Simulation summary

compound, space group, functional, remark, result
hexagonal HfTiNi6, "P-6m2, #187", MACE-MPA-0 (machine-learned potential), -, unit cell volume 99.28 Å³; number of atoms in the cell 8; volume per atom 12.41 Å³
trigonal Cu2CrO2, "P-3m1, #164", r2SCAN+rVV10, not the ground state, volume of the unit cell 54.90 Å³; number of formula units Z 1
tetragonal HfNb3, "P4/mmm, #123", OFR2, -, volume of the unit cell 73.92 Å³; number of formula units Z 1
orthorhombic PbGePBr, "Pmn21, #31", LDA, -, cell volume 190.9 Å³; number of atoms in the cell 8
trigonal Li3NiCu5Ge3, "P3m1, #156", r²SCAN, -, unit cell volume 145.9 Å³; number of formula units Z 1
Rb2PdP2, Cmcm, r2SCAN+rVV10, -, volume of the unit cell (Z = 4) 562.6 Å³
tetragonal Ti3Ni, "I4/mmm, #139", PET-OMat-S (machine-learned potential), -, unit cell volume (16 atoms) 242.6 Å³
hexagonal Ni2AgIn, "P-6m2, #187", r²SCAN, -, unit cell volume 193.9 Å³; number of formula units Z 3
orthorhombic In4BP4Bi, "Imm2, #44", PBEsol, -, unit-cell volume (Z = 2) 481.7 Å³
monoclinic MgCdZn2Si2O8, "C2/m, #12", r²SCAN, -, volume of the conventional unit cell 285.1 Å³; number of atoms in the cell 28
tetragonal SrCu2Sb2, "P4/nmm, #129", r2SCAN+rVV10, -, unit cell volume (10 atoms) 220.8 Å³
orthorhombic PdU2S4, "Fdd2, #43", r²SCAN, -, unit cell volume (56 atoms) 1207 Å³
monoclinic RhGeS, "P21/c, #14", PET-MAD-S 1.6 (machine-learned potential), -, volume of the conventional unit cell (Z = 4) 199.2 Å³
CoPt2Ni, Cmmm, PET-OMat-S (machine-learned potential), -, volume of the unit cell (Z = 4) 214.0 Å³; volume per atom 13.38 Å³
Sr2Pt9Al16, Immm, r²SCAN, -, unit cell volume 919.1 Å³; number of atoms in the cell 54; volume per atom 17.02 Å³
monoclinic Mg3CdHf4Ni6, "Pm, #6", PET-OMat-S (machine-learned potential), -, unit cell volume 233.6 Å³; number of atoms in the cell 14; volume per atom 16.68 Å³
monoclinic RbAgPuTe2S, "P21/m, #11", r2SCAN+rVV10, -, cell volume V 375.6 Å³; number of atoms in the cell 12; volume per atom 31.30 Å³
cubic Mg3Er, "Fm-3m, #225", SevenNet-0 (machine-learned potential), -, unit-cell volume 387.5 Å³; number of atoms in the cell 16; volume per atom 24.22 Å³
tetragonal Mg3Sb, "I4/mmm, #139", r²SCAN, -, cell volume V (Z = 2) 180.9 Å³
Cu8Sn, I4/mmm, PBEsol, -, cell volume V (18 atoms) 223.6 Å³
rhombohedral TiV3O6, "R3, #146", r²SCAN, -, unit-cell volume (hexagonal axes) 307.0 Å³; number of formula units Z 3
hexagonal BaCuAs, "P63/mmc, #194", r²SCAN, -, unit cell volume (6 atoms) 150.7 Å³
tetragonal Cs2MgH4, "I4/mmm, #139", PBEsol, -, unit cell volume 261.0 Å³; number of atoms in the cell 14; volume per atom 18.64 Å³
hexagonal YIr5, "P6/mmm, #191", PBEsol, -, conventional cell volume (Z = 1) 101.7 Å³; volume per atom 16.94 Å³
YZn5, P6/mmm, PBEsol, -, cell volume (6 atoms) 97.32 Å³
alpha-NaVO2, -, r2SCAN+U, -, unit cell volume (hexagonal axes) 125.4 Å³; number of formula units Z 3
Pt4Cd3Al, I4/mmm, optPBE-vdW, -, unit cell volume (Z = 2) 273.2 Å³
TiIrGa5, P4/mmm, PET-OMat-S (machine-learned potential), -, unit cell volume (Z = 1) 117.0 Å³
tetragonal NdCrAsO, "P4/nmm, #129", r²SCAN, -, volume of the unit cell 145.0 Å³; number of formula units Z 2
triclinic C14H15N3S, "P-1, #2", r2SCAN+rVV10, -, unit cell volume (66 atoms) 629.0 Å³
monoclinic AgRuTaO5, "P21/c, #14", r²SCAN, -, unit cell volume (Z = 4) 374.7 Å³
TiPt2Al4, R-3m, PBEsol, -, conventional cell volume (hexagonal axes) 327.9 Å³; number of formula units Z 3; volume per atom 15.62 Å³